Simulation summary

formula	space group	theory	result
BaInF5	P212121	r2SCAN	magnitude of C$_Q$(In) 152 MHz; highest In NQR frequency 23.7 MHz
MgHfP2	R-3m	r2SCAN	magnitude of C$_Q$(Hf) 272 MHz; highest Hf NQR frequency 58.4 MHz; electric field gradient V$_{zz}$ at P -0.26 ×10²¹ V/m²; P quadrupolar asymmetry parameter η$_Q$ 0.00
SrSb$_2$F$_{12}$	P$\bar{1}$, triclinic	r2SCAN+rVV10	magnitude of C$_Q$(Sb) 46.8 MHz; highest Sb NQR frequency 13.2 MHz
CdCl$_2$·H$_2$O	Cmcm, orthorhombic	r2SCAN+rVV10	magnitude of C$_Q$(Cl) 14.6 MHz; highest Cl NQR frequency 7.32 MHz
NaBO$_2$	R$\bar{3}$c, rhombohedral	r2SCAN	magnitude of C$_Q$(B) 2.39 MHz; highest B NQR frequency 1.31 MHz
FeMgLa$_2$Ca	P4/mmm, tetragonal	r2SCAN	magnitude of C$_Q$(La) 35.3 MHz; highest La NQR frequency 7.15 MHz; electric field gradient V$_{zz}$ at Mg -2.85 ×10²¹ V/m²; Mg quadrupolar asymmetry parameter η$_Q$ 0.00; magnitude of C$_Q$(Mg) 13.7 MHz; highest Mg NQR frequency 4.12 MHz
Ta$_2$ScB$_6$	P6/mmm, hexagonal	r2SCAN	magnitude of C$_Q$(Ta) 926 MHz; highest Ta NQR frequency 198 MHz; electric field gradient V$_{zz}$ at B -0.17 ×10²¹ V/m²; B quadrupolar asymmetry parameter η$_Q$ 0.45; magnitude of C$_Q$(B) 0.164 MHz; highest B NQR frequency 0.085 MHz
Ga2VMoO6	C2/c	r2SCAN+U	magnitude of C$_Q$(V) 7.66 MHz; highest V NQR frequency 1.64 MHz; electric field gradient V$_{zz}$ at Mo 2.72 ×10²¹ V/m²; Mo quadrupolar asymmetry parameter η$_Q$ 0.80; magnitude of C$_Q$(Mo) 1.45 MHz; highest Mo NQR frequency 0.395 MHz
HfPd$_2$Ge	Cmcm, orthorhombic	r2SCAN	magnitude of C$_Q$(Hf) 619 MHz; highest Hf NQR frequency 128 MHz; electric field gradient V$_{zz}$ at Ge -1.85 ×10²¹ V/m²; Ge quadrupolar asymmetry parameter η$_Q$ 0.52; magnitude of C$_Q$(Ge) 8.78 MHz; highest Ge NQR frequency 1.43 MHz
Bi$_2$Y$_3$As	I4/mmm, tetragonal	r2SCAN+rVV10	magnitude of C$_Q$(As) 36.7 MHz; highest As NQR frequency 18.4 MHz
CoZnGe	P4/nmm	r2SCAN	magnitude of C$_Q$(Zn) 12.6 MHz; highest Zn NQR frequency 3.77 MHz; electric field gradient V$_{zz}$ at Ge -6.58 ×10²¹ V/m²; Ge quadrupolar asymmetry parameter η$_Q$ 0.00; magnitude of C$_Q$(Ge) 31.2 MHz; highest Ge NQR frequency 5.20 MHz
Al$_2$GaZr$_2$	Fdd2, orthorhombic	r2SCAN	magnitude of C$_Q$(Ga) 25.6 MHz; highest Ga NQR frequency 14.6 MHz; electric field gradient V$_{zz}$ at Al 2.74 ×10²¹ V/m²; Al quadrupolar asymmetry parameter η$_Q$ 0.45; magnitude of C$_Q$(Al) 9.73 MHz; highest Al NQR frequency 2.81 MHz